Simulation summary

formula & symmetry & functional & single-crystal elastic constant C11 [GPa] & single-crystal elastic constant C12 [GPa] & single-crystal elastic constant C13 [GPa] & single-crystal elastic constant C33 [GPa] & single-crystal elastic constant C44 [GPa] \\
\hline
InNaS & R-3m & PET-OMat-S (machine-learned potential) & -25.11 & 41.43 & 12.83 & 75.06 & -2.74 \\